Computed values

Crystal, Symmetry, Case, Functional, Remark, Magnetization M [μB per atom]
monoclinic Nb8SiO22, "C2, no. 5", -, r2SCANh, -, 0.00
rhombohedral Ag2CdMnBr6, "R3, no. 146", -, r2SCAN+U+rVV10, -, 0.00
orthorhombic Na2HoWO4(PO4), "Ibca, no. 73", -, r2SCAN meta-GGA, 4f moments left out, 0.00
CaMnF6, R-3, +0.5% biaxial strain in the (0001) plane, HISS, -, 0.38